We ran r²SCAN on In1 Sr2 (P6_3/mmc) and found that its middle principal plasma frequency normalised by the highest is 0.66. When Cu9Al16 (Fm-3m) is calculated with r²SCAN, the middle principal plasma frequency normalised by the highest is 1. We ran r²SCAN on Hg1 Na2 Sr2 (P4/nmm) and found that its middle principal plasma frequency normalised by the highest is 0.85.